[r2SCAN+rVV10 with HSE06 band edges] monoclinic C₂₄H₁₈Cu₂I₂N₄O₃ (C2, #5), vacant H site, Wyckoff site 4c, atomic coordinates 0.13, 0.89, 0.68 (remark: further charges may be stable): E(0/-) - E_VBM = 1.07 eV, E_CBM - E(0/-) = 1.31 eV
[r2SCAN+U] triclinic Mn₄GaGeW₂O₁₂ (P-1, #2): calculated band-gap energy = 1.59 eV
[DFT-r2SCAN] Cd5S3Te2 (Imm2), +0.75% biaxial strain in the (010) plane: calculated band-gap energy = 0.70 eV [experiment: CdS0.6Te0.4 (alloy): optical gap 1.54 eV (film, direct allowed transition, Tauc plot)]
[DFT-r2SCAN] monoclinic Nb₂CoP (P2₁/m, #11): EFG tensor eigenvalue V_zz for Co = 2.78 ×10²¹ V/m², asymmetry parameter of the electric field gradient at Co = 0.96, magnitude of C_Q(Co) = 28.2 MHz, highest-frequency Co NQR line = 5.45 MHz, EFG tensor eigenvalue V_zz for P = -0.58 ×10²¹ V/m², asymmetry parameter of the electric field gradient at P = 0.39
[GW (G₀W₀@r2SCAN)] HP-bismuth(III) oxide: calculated band-gap energy = 2.82 eV [experiment: Bi2O3 (phase not stated): band gap 2.8 eV (n-type electrode)]
[DFT-r2SCAN] rhombohedral Ca₃Al₂S₆ (R3, #146): CBM effective mass = 0.44 m₀
[r2SCAN+rVV10] tetragonal La₅AlS₄ (I4/m, #87): magnitude of C_Q(S) = 0.861 MHz, highest-frequency S NQR line = 0.481 MHz
[SG4] MgZn4S2Se3 (R3m): calculated minimum direct band gap = 1.477 eV